First-principles data

crystal	symmetry	theory	result	measured
Dy3FeGaSe7	P63	DFT (r2SCAN)	shear modulus 28.0 GPa; Young's modulus 72.1 GPa; Poisson ratio 0.29; density 6.91 g/cm³; hydrostatic bulk modulus 56.7 GPa; universal anisotropy index 0.00	-
Fe2Se4V	C2/m	DFT (r2SCAN)	shear modulus 19.2 GPa; Young's modulus 47.8 GPa; Poisson ratio 0.24; density 5.53 g/cm³; hydrostatic bulk modulus 20.3 GPa; universal anisotropy index 4.9	-
CNb	P63/mmc	DFT (r2SCAN)	shear modulus 193 GPa; Young's modulus 478 GPa	CNb (Fm-3m): shear modulus 182 GPa, Young's modulus 580 GPa
MoNbRu	P4/nmm	DFT (r2SCAN)	shear modulus 93.3 GPa; Young's modulus 247 GPa; Poisson ratio 0.33; density 10.1 g/cm³; hydrostatic bulk modulus 238 GPa; universal anisotropy index 0.29	-
CaCu	P21/m	DFT (r2SCAN)	shear modulus 20.6 GPa; Young's modulus 52.8 GPa; Poisson ratio 0.28; density 3.65 g/cm³; hydrostatic bulk modulus 39.8 GPa; universal anisotropy index 0.14	density 3.53 g/cm³ (β, X-ray diffraction)
CoO2Pd delafossite	-	DFT (r2SCAN)	shear modulus 97 GPa; Young's modulus 255 GPa	-
C14H12ClCoN11	P21	r²SCAN+rVV10	shear modulus 7.5 GPa; Young's modulus 19.5 GPa; Poisson ratio 0.30; density 1.77 g/cm³; hydrostatic bulk modulus 13.7 GPa; universal anisotropy index 5.3	-
MgNiO6Pt2	R3	r²SCAN+U	shear modulus 76 GPa; Young's modulus 202 GPa	-